First-principles data

Q: What does r²SCAN with HSE06 band edges give for F on O's site in Lu2WO6 (P212121) (site 4a at 0.09 0.84 0.03) (remark: further charges may be stable)?
A: The number of unpaired spins in charge state +1 is 0.00 and the number of unpaired spins in charge state 0 is 1.

Task: estimate the r²SCAN with HSE06 band edges result for a N-on-O substitution in Ba3V2O8 (R-3m, no. 166) (on the 6c site with fractional coordinates (0, 0, 0.33)) (remark: further charges may be stable).
Answer: number of unpaired spins in charge state +3 0.00, number of unpaired spins in charge state +2 1, number of unpaired spins in charge state +1 0.00, number of unpaired spins in charge state 0 1 and number of unpaired spins in charge state -1 0.00

Task: estimate the r²SCAN with HSE06 band edges result for a Zn interstitial in Mg2ZnO3 (P-3m1, no. 164) (remark: further charges may be stable).
Answer: number of unpaired spins in charge state +2 0.00 and number of unpaired spins in charge state +1 1

Q: What does r²SCAN with HSE06 band edges give for a N interstitial in alpha-Al2O3 (remark: further charges may be stable)?
A: The number of unpaired spins in charge state +3 is 0.00, the number of unpaired spins in charge state +2 is 1, the number of unpaired spins in charge state 0 is 1, the number of unpaired spins in charge state -1 is 0.00 and the number of unpaired spins in charge state -3 is 0.00.

Q: What does r²SCAN+rVV10 with HSE06 band edges give for V on Pd's site in Pd3P2S8 (P-3m1)?
A: The number of unpaired spins in charge state +1 is 2, the number of unpaired spins in charge state 0 is 3 and the number of unpaired spins in charge state -1 is 4.

Q: What does r²SCAN+rVV10 with HSE06 band edges give for a Fe-on-In substitution in BiInSe3 (R3m, no. 160)?
A: The number of unpaired spins in charge state 0 is 5 and the number of unpaired spins in charge state -1 is 4.

Q: What does r²SCAN with HSE06 band edges give for interstitial Ga in wurtzite GaN (P63mc) (remark: further charges may be stable)?
A: The number of unpaired spins in charge state +3 is 0.00, the number of unpaired spins in charge state +2 is 1 and the number of unpaired spins in charge state +1 is 0.00.

Task: estimate the r²SCAN with HSE06 band edges result for N on O's site in tetragonal SrTiO3 (I4/mcm) (site 4a at 0 0 0.25) (remark: By its imaginary polar vibration the perfect crystal would distort at 0 K, and these numbers are for the undistorted form).
Answer: number of unpaired spins in charge state +3 2, number of unpaired spins in charge state +2 1, number of unpaired spins in charge state +1 0.00 and number of unpaired spins in charge state -1 0.00

Task: estimate the r²SCAN with HSE06 band edges result for a F-on-O substitution in Ba2SrWO6 (C2/m, no. 12) (4i site at (0.28, 0, 0.21)) (remark: further charges may be stable).
Answer: number of unpaired spins in charge state +1 0.00 and number of unpaired spins in charge state 0 1

Q: What does r²SCAN+rVV10 with HSE06 band edges give for a Ta-on-Cd substitution in cadmoselite (CdSe) (remark: further charges may be stable)?
A: The number of unpaired spins in charge state +3 is 0.00, the number of unpaired spins in charge state +2 is 1 and the number of unpaired spins in charge state +1 is 2.

Task: estimate the r²SCAN with HSE06 band edges result for a Cr-on-Si substitution in quartz (SiO2) (P3_221, no. 154).
Answer: number of unpaired spins in charge state +2 0.00, number of unpaired spins in charge state +1 1, number of unpaired spins in charge state 0 2, number of unpaired spins in charge state -1 3 and number of unpaired spins in charge state -2 4

Task: estimate the r²SCAN with HSE06 band edges result for a Na-on-K substitution in β-K2CO3 (on the 4a site, fractional coordinates 0, 0, 0).
Answer: number of unpaired spins in charge state +1 1 and number of unpaired spins in charge state 0 0.00

Q: What does r²SCAN with HSE06 band edges give for F on O's site in Sr4RhTaO8 (Cmmm) (site 4i at 0 0.16 0)?
A: The number of unpaired spins in charge state +1 is 0.00, the number of unpaired spins in charge state 0 is 1 and the number of unpaired spins in charge state -1 is 0.00.

Q: What does r²SCAN with HSE06 band edges give for a N-on-O substitution in Ba3SrZn2W2O12 (R3m, no. 160) (9b site (0.17, 0.83, 0.08))?
A: The number of unpaired spins in charge state +3 is 0.00, the number of unpaired spins in charge state +2 is 1, the number of unpaired spins in charge state +1 is 0.00 and the number of unpaired spins in charge state -1 is 0.00.

Task: estimate the r²SCAN with HSE06 band edges result for a Hf monovacancy in CaHfTi2O7 (P-1, no. 2) (2i site at (0.25, 1.0, 0.48)).
Answer: number of unpaired spins in charge state +3 1, number of unpaired spins in charge state +2 0.00, number of unpaired spins in charge state +1 1, number of unpaired spins in charge state 0 2 and number of unpaired spins in charge state -4 0.00

Task: estimate the r²SCAN with HSE06 band edges result for a Cl-on-O substitution in NaPr(SeO4)2 (P-1, no. 2) (2i site at (0.27, 0.8, 0.98)) (remark: further charges may be stable).
Answer: number of unpaired spins in charge state +1 0.00, number of unpaired spins in charge state 0 1 and number of unpaired spins in charge state -1 0.00